Calculated properties

Within HSE06, orthorhombic RaPb2F6 (Immm) (spin-paired calculation) is found to have a calculated minimum direct band gap of 6.26 eV and a volumetric mass density of 7.36 g/cm3.

Within HSE06, monoclinic CsAc2CuSe6 (C2/m) is found to have a calculated minimum direct band gap of 1.63 eV.